DFT results

r2SCAN, from the optical spectrum gives Sr₃LaGe₄O₁₂ (space group #229) a plasma energy of the free electrons of 3.41 eV.
r2SCAN, from the optical spectrum gives HoRu₃C (space group #221) a plasma energy of the free electrons of 4.71 eV.
r2SCAN, from the optical spectrum gives MnP-type PtGe (space group Pnma) a plasma energy of the free electrons of 4.51 eV.
r2SCAN, from the optical spectrum gives Hg2Tl3 (space group I-43d) a plasma energy of the free electrons of 2.98 eV.
r2SCAN, from the optical spectrum gives Ca₄Pd (space group #139) a plasma energy of the free electrons of 3.29 eV.
r2SCAN, from the optical spectrum predicts that Pt₃Te₂₂ (space group #8) (wavelength: 633, thickness: 10) has a plasma energy of the free electrons of 6.84 eV.